tetragonal TiSiTe [P4/nmm] | r2SCAN+rVV10 | electrons per atom (filled shells, Ti 3d): 3.0 | band centre from the Fermi level (filled shells, Ti 3d): -2.07 eV | electrons per atom (filled shells, Si 3p): 2.9 | electrons per atom (filled shells, Te 5s): 1.8 | band centre from the Fermi level (filled shells, Te 5s): -11.47 eV | electrons per atom (filled shells, Te 5p): 4.4
alpha-Mg2C3 | r²SCAN | electrons per atom (filled shells, C 2p): 3.7 | band centre from the valence band top (filled shells, C 2p): -4.33 eV
orthorhombic Nb2PtGa [Pmmm] | r²SCAN | electrons per atom (filled shells, Ga 4p): 2.3 | band centre from the Fermi level (filled shells, Ga 4p): -3.49 eV
rhombohedral Ba2MnB6O12 [R-3] | r2SCAN+U | electrons per atom (filled shells, O 2p): 5.0 | band centre from the valence band top (filled shells, O 2p): -4.48 eV
monoclinic Ag2CrTi2S6 [C2/m] | r²SCAN | electrons per atom (filled shells, S 3p): 4.7 | band centre from the valence band top (filled shells, S 3p): -3.57 eV
trigonal PaTi2O6 [P-31m] | r²SCAN | electrons per atom (filled shells, Pa 6d): 1.5 | band centre from the valence band top (filled shells, Pa 6d): -6.29 eV | electrons per atom (filled shells, Pa 5f): 1.5 | band centre from the valence band top (filled shells, Pa 5f): -4.79 eV | electrons per atom (filled shells, Ti 3d): 2.0 | band centre from the valence band top (filled shells, Ti 3d): -5.14 eV
La3Au4Ga2 [C2/m] | r²SCAN | electrons per atom (filled shells, La 5d): 2.1 | band centre from the Fermi level (filled shells, La 5d): -2.62 eV | electrons per atom (filled shells, La 4f): 0.2 | band centre from the Fermi level (filled shells, La 4f): -1.96 eV | electrons per atom (filled shells, Au 5d): 9.5 | band centre from the Fermi level (filled shells, Au 5d): -4.90 eV
monoclinic SrZnV2O7 [P2_1/c] | r²SCAN | electrons per atom (filled shells, Zn 3d): 9.9 | band centre from the valence band top (filled shells, Zn 3d): -4.12 eV | electrons per atom (filled shells, V 3d): 2.9 | band centre from the valence band top (filled shells, V 3d): -3.17 eV | electrons per atom (filled shells, O 2p): 4.9 | band centre from the valence band top (filled shells, O 2p): -2.22 eV